Computed values

| crystal | symmetry | method | result |
|---|---|---|---|
| Li2TlAsSe3S | Cm | HSE06 | unit cell volume 401.9 Å³; number of formula units Z 2 |
| Cu2V2O7 | P-1 | r²SCAN+U+rVV10 | unit cell volume 280.1 Å³; number of atoms in the cell 22 |
| C₉H₁₃CuIN₉S₃ | #2 | r²SCAN+rVV10 | unit cell volume (72 atoms) 832.3 Å³ |
| PbWO₃ (lead tungsten oxide) | #65 | SevenNet-0 (machine-learned potential) | unit cell volume 140.8 Å³; number of formula units Z 2; volume per atom 14.08 Å³ |